Calculations on C54 titanium digermanide [Fddd, no. 70] with r2SCAN+rVV10 yield a total magnetic moment per atom of 0.00 Bohr magnetons per atom.
With r2SCAN meta-GGA, we obtain for rhombohedral Ca3Ru [R-3m, no. 166] (remark: the magnetic order is undecided) a total magnetic moment per atom of 0.08 Bohr magnetons per atom.
Calculations on monoclinic Mg6Hf9N16 [C2/m, no. 12] with HSE06 hybrid DFT yield a total magnetic moment per atom of 0.00 Bohr magnetons per atom.
With r2SCAN meta-GGA, we obtain for cubic NiZn [Pm-3m, no. 221] (at the lattice parameters of NiNb) a total magnetic moment per atom of 0.12 Bohr magnetons per atom.